{"formula": "CsF₆NiPd", "sg": "C2", "xc": "r2SCAN+U", "nearest-neighbour Ni–F distance [angstrom]": 1.96, "nearest-neighbour Pd–F distance [angstrom]": 1.97, "nearest-neighbour Cs–F distance [angstrom]": 2.94}
{"formula": "ScPd₃/ZnTe (001) contact", "xc": "r2SCAN", "interface energy [J/m2]": 0.64}
{"formula": "CdCu₂GeS₂Se₂", "sg": "P1", "xc": "PBEsol", "Voigt–Reuss–Hill shear modulus [GPa]": 26.56, "Young's modulus E in the Hill approximation [GPa]": 70.92, "frequency of the highest optical mode at Γ in the computed cell [cm-1]": 335.9, "Cu₂CdGeSe₄–Cu₂CdGeS₄ mixing energy (I4̄ endmembers as reference) [meV/atom]": 2.644, "VRH Poisson's ratio": 0.335, "polycrystalline longitudinal elastic wave velocity vl [km s⁻¹]": 4.502}
{"formula": "YFeNiSi2", "sg": "I-4m2", "xc": "r2SCAN", "magnetic moment per atom [μ_B/atom]": 0.00}
{"formula": "LaCuOTe", "sg": "P4/nmm", "case": "(101) surface, ending in La over CuO, from the bulk band edges", "xc": "r2SCAN", "surface electron affinity [eV]": 1.32}
{"formula": "ordered Zn₀.₅Cd₀.₂₅Hg₀.₂₅S₀.₇₅Se₀.₂₅", "sg": "Pm", "xc": "Stillinger-Weber (force field)", "V/N [Å³/atom]": 23.1}
{"formula": "ordered Fe₃Ga₀.₅In₀.₅", "sg": "P4/mmm", "xc": "r2SCAN", "magnetic moment per atom [μ_B/atom]": 1.88}
{"formula": "Ag₂Au₃In₂", "sg": "P1̄", "xc": "PBEsol", "remark": "doubtful: it relaxed to a cell whose proportions differ from the given one's by over 8%", "lowest zone-center optical phonon frequency (negative if imaginary) [cm-1]": 46.43}